Computed values

Crystal & Symmetry & Functional & Result \\
\hline
Ga2TeF4 & Pc, #7 & r²SCAN+rVV10 & unit cell volume 1151 Å³; number of atoms in the cell 70; volume per atom 16.44 Å³ \\
InHgI & F-43m, #216 & vdW-DF2 & unit cell volume 571.2 Å³; number of atoms in the cell 12 \\